{"formula": "MnNi2Cu", "sg": "I4/mmm, No. 139", "xc": "r2SCAN", "mean atomic volume [A^3/atom]": 11}
{"formula": "Ta2Cr3Cu", "sg": "P63/mmc", "xc": "r2SCAN", "mean atomic volume [A^3/atom]": 14}
{"formula": "LiMgCoB6", "sg": "Pmma, No. 51", "xc": "PBEsol", "mean atomic volume [A^3/atom]": 8}
{"formula": "calcium astatide (CaAt2)", "sg": "P-3m1, No. 164", "xc": "r²SCAN+rVV10", "mean atomic volume [A^3/atom]": 43}